Computed values

| crystal | space group | theory | result |
|---|---|---|---|
| Ag₂Nb₂O₂₁P₆ | P6₃/m, #176 | r²SCAN | K/G 1.31; P-wave velocity VP 4.23 km/s; vt 2.60 km/s; mean acoustic wave velocity 2.87 km/s; Debye temperature 349 K; minimal lattice thermal conductivity (k_min) 0.87 W/(m K) |
| Bi₂SSe₂ | R3̄m, #166 | HSE06 + spin-orbit coupling | conduction-band effective mass 0.10 mₑ |